Simulation summary

orthorhombic Y$_{2}$CoRhAl [Imm2]
functional: DFT (r2SCAN)
maximum spin moment within an atomic sphere: 1.04 μ_B